Calculated properties

* MgZrIrIn (space group F-43m): DFT-HSE06 cell volume 284.6 Å³, number of formula units Z 4, volume per atom 17.79 Å³
* K2MgGeS4 (space group I-42m): DFT-PBEsol cell volume (16 atoms) 371.6 Å³